Calculated properties

| Formula | Space group | Theory | Remark | Result |
|---|---|---|---|---|
| Si5C2Ge3 | Imm2 | PBEsol | - | volume of the unit cell 320.5 Å³; number of atoms in the cell 20 |
| tetragonal Mg2CrO4 | I4/mmm, No. 139 | PBE | - | conventional cell volume 147.7 Å³; number of formula units Z 2 |
| orthorhombic Ta2Mn3Fe | Cmcm, No. 63 | r²SCAN | - | unit-cell volume (Z = 4) 325.7 Å³ |
| cubic Lu2CdO4 | Fd-3m, No. 227 | PBE | - | unit-cell volume (56 atoms) 842.8 Å³ |
| hexagonal W2MoNbS8 | P-6m2, No. 187 | GFN1-xTB (tight binding) | - | unit-cell volume 204.2 Å³; number of atoms in the cell 12; volume per atom 17.02 Å³ |
| orthorhombic BeAlAsTe | Pmn2_1, No. 31 | r2SCAN+rVV10 | - | volume of the unit cell 361.1 Å³; number of formula units Z 4 |
| WO3 | P-421m | CHGNet 0.3.0 (machine-learned potential) | - | cell volume (16 atoms) 231.8 Å³ |
| tetragonal TaNiTi2 | P4/mmm, No. 123 | PBEsol | - | volume of the conventional unit cell 60.43 Å³; number of atoms in the cell 4; volume per atom 15.11 Å³ |
| monoclinic ordered Cd0.2Hg0.6Zn0.2S0.2Te0.8 | Cm, No. 8 | r²SCAN | - | cell volume (20 atoms) 634.6 Å³ |
| tolovkite (IrSbS) | P213 | MACE-MPA-0+D3(BJ) (machine-learned potential) | - | unit cell volume 220.8 Å³; number of formula units Z 4; volume per atom 18.40 Å³ |
| rhombohedral ordered ZnTe0.25Se0.75 | R3m, No. 160 | r2SCAN+rVV10 | - | cell volume V (hexagonal axes, 24 atoms) 571.4 Å³ |
| orthorhombic ZrTi3Si2 | Fmm2, No. 42 | r²SCAN | - | volume of the conventional unit cell 395.1 Å³; number of formula units Z 4 |
| orthorhombic BiSb3Se6 | Pmc2_1, No. 26 | r2SCAN+rVV10 | - | unit-cell volume 561.4 Å³; number of atoms in the cell 20 |
| tetragonal Zr2ReRh | P4/mmm, No. 123 | PBEsol | - | cell volume V 69.08 Å³; number of atoms in the cell 4; volume per atom 17.27 Å³ |
| rhombohedral Ga2B2As3Sb | R3m, No. 160 | HSEsol | - | conventional cell volume (hexagonal axes, 24 atoms) 451.2 Å³; volume per atom 18.80 Å³ |
| tetragonal Si7C | P-4m2, No. 115 | HSE06 | - | cell volume V 137.9 Å³; number of atoms in the cell 8 |
| rhombohedral Sc6TeS12 | R-3, No. 148 | PBEsol | - | volume of the conventional unit cell (hexagonal axes, 57 atoms) 1154 Å³ |
| tetragonal ordered MgZr0.5Ti0.5O3 | P4/mmm, No. 123 | MACE-MPA-0 (machine-learned potential) | - | conventional cell volume 127.2 Å³; number of atoms in the cell 10 |
| monoclinic BaPI | Cc, No. 9 | SevenNet-l3i5 (machine-learned potential) | - | unit cell volume 448.7 Å³; number of formula units Z 4 |
| HoFe4Si2 | Pmn21 | PBE | - | conventional cell volume (Z = 2) 188.3 Å³ |
| rhombohedral SrNi2(AsO4)2 | R-3, No. 148 | r2SCAN+U | - | unit cell volume (hexagonal axes) 471.1 Å³; number of formula units Z 3 |
| Ba2TiZrO6 | P4/mmm | SevenNet-l3i5 (machine-learned potential) | - | unit cell volume 142.5 Å³; number of atoms in the cell 10 |
| ScCl3 | P63/m | MACE-MPA-0 (machine-learned potential) | doubtful: it relaxed to a cell whose proportions differ from the given one's by over 8% | cell volume (8 atoms) 277.4 Å³ |
| rhombohedral In5N3As2 | R3m, No. 160 | PET-OMat-S (machine-learned potential) | - | conventional cell volume (hexagonal axes, 30 atoms) 624.1 Å³; volume per atom 20.80 Å³ |
| tetragonal WAsSe4 | I4_1/a, No. 88 | PBEsol | - | volume of the unit cell (Z = 4) 514.8 Å³ |
| CsCuSnS3 | C2/c | r2SCAN+rVV10 | - | unit cell volume 2545 Å³; number of formula units Z 16 |
| Os3Te | P63/mmc | r²SCAN | - | volume of the unit cell (8 atoms) 125.0 Å³ |
| tetragonal CaCoC | P4/nmm, No. 129 | PET-OMat-S (machine-learned potential) | - | volume of the unit cell 94.50 Å³; number of atoms in the cell 6 |
| monoclinic Rb4LiCuO4 | C2/m, No. 12 | r²SCAN | - | conventional cell volume 338.4 Å³; number of atoms in the cell 20 |
| cubic Cs2NaZnF6 | Fm-3m, No. 225 | vdW-DF-C09 | - | unit-cell volume 650.6 Å³; number of atoms in the cell 40 |
| orthorhombic Pt2GeSi | Pmn2_1, No. 31 | r²SCAN | - | conventional cell volume 126.0 Å³; number of formula units Z 2 |
| tetragonal MgV2Rh3 | P4/mmm, No. 123 | optB88-vdW | - | unit-cell volume 85.08 Å³; number of atoms in the cell 6 |